Calculated properties

zircon O4ScV; GGA-PBEsol; average linear CTE at 300 K 5.425 ppm/°C; mode-averaged Grüneisen parameter at T = 300 K 1.000; isobaric heat capacity at 300 K 111.06 J/(mol K); entropy at 298.15 K 110.82 J/(mol K); vs lab value: linear thermal expansion coefficient = 4.05 10⁻⁶/K (zircon, along a, 293 to 1473 K, high-temperature XRD)
Au3Zn7 (space group C2/m); r²SCAN; E_hull 42 meV atom⁻¹; E_coh per atom 2.21 eV/atom; DOS at the Fermi level 0.23 per eV per atom; band value of the electronic specific heat coefficient 5.5 mJ/(mol K²); volumetric mass density 11.59 g/cc; SOC-corrected formation energy -0.159 eV/atom
NbPtSi2 (space group P4/nmm), fixed NbNiSi2 cell; PBEsol+DMFT; electronic specific heat coefficient Cel/T 4.968 mJ/(mol K²)
S6SnTa3 (space group P63/mcm); r²SCAN; E_hull 0.0 meV atom⁻¹; E_coh per atom 5.62 eV/atom; DOS at the Fermi level 0.25 per eV per atom; band value of the electronic specific heat coefficient 6.0 mJ/(mol K²); volumetric mass density 6.69 g/cc; SOC-corrected formation energy -1.129 eV/atom